Simulation summary

At the DFT (PBEsol) level, wurtzite InAs in #186 shows a volume of the unit cell of 113.0 Å³ and a number of atoms in the cell of 4. According to EAM (force field), W in Pm-3n has a cell volume of 122.0 Å³ and a number of atoms in the cell of 8. At the PBE+D3(BJ) level, YCl3 in #12 shows a conventional cell volume of 478.2 Å³, a number of formula units Z of 4 and a volume per atom of 29.89 Å³. At the DFT (r2SCAN) level, YScO3 in #161 shows a volume of the unit cell (hexagonal axes) of 387.3 Å³ and a number of atoms in the cell of 30. According to DFT (r2SCAN), Ti2CSn MAX phase has a unit cell volume of 119.0 Å³, a number of formula units Z of 2 and a volume per atom of 14.88 Å³. At the hybrid DFT (HSE06) level, CaMg2As2O8 in #148 shows a volume of the unit cell (hexagonal axes) of 458.5 Å³ and a number of atoms in the cell of 39. According to DFT (PBEsol), TaSiC2 in R3m has a conventional cell volume (hexagonal axes) of 146.1 Å³ and a number of formula units Z of 3. According to DFT (PBEsol), MgZn2Se3 in Cmc21 has a volume of the conventional unit cell (24 atoms) of 566.4 Å³. According to DFT (PBE), rock-salt HfN has a volume of the unit cell (Z = 4) of 93.70 Å³. According to DFT (r2SCAN), Ta2Co2AlSb in I-42d has a conventional cell volume (Z = 4) of 393.6 Å³ and a volume per atom of 16.40 Å³. At the DFT (PBE) level, antifluorite Mg2Ge in #225 shows a unit cell volume (Z = 4) of 265.3 Å³. At the MACE-MPA-0 (machine-learned potential) level, Sr2MgNbO6 in #12 shows a unit cell volume (Z = 2) of 265.2 Å³. At the r2SCAN+rVV10 level, La6AgN3 in #11 shows a unit-cell volume of 504.4 Å³, a number of formula units Z of 2 and a volume per atom of 25.22 Å³. According to DFT (r2SCAN), Li2AgSb in #216 has a cell volume V of 289.4 Å³, a number of formula units Z of 4 and a volume per atom of 18.09 Å³. According to DFT (r2SCAN), Pd2Cu2Au in P4/nmm has a unit cell volume of 140.7 Å³ and a number of atoms in the cell of 10. At the r2SCAN+rVV10 level, cubic Na3PSe4 in #217 shows a volume of the conventional unit cell of 379.8 Å³, a number of atoms in the cell of 16 and a volume per atom of 23.74 Å³. At the PET-MAD-S 1.6 (machine-learned potential) level, orthorhombic perovskite BaTiO3 shows a conventional cell volume (10 atoms) of 130.1 Å³. According to DFT (r2SCAN), LiPbVO5 in #15 has a unit cell volume (32 atoms) of 449.9 Å³. According to DFT (r2SCAN), ThP3 in #194 has a unit-cell volume of 168.6 Å³ and a number of atoms in the cell of 8. According to DFT (PBEsol), YZrSb in I4/mmm has a volume of the unit cell of 292.6 Å³ and a number of atoms in the cell of 12. According to DFT (r2SCAN), YTi5 in P-62m has a cell volume of 118.1 Å³ and a number of atoms in the cell of 6. At the DFT-LDA level, K4SnS4 in #215 shows a conventional cell volume of 252.3 Å³ and a number of formula units Z of 1. At the r2SCAN+U level, V3O5 in #63 shows a unit-cell volume (Z = 4) of 358.1 Å³ and a volume per atom of 11.19 Å³. At the DFT (PBEsol) level, Sc2FeAl4Ge2 in I4/mmm shows a unit cell volume of 300.5 Å³ and a number of atoms in the cell of 18.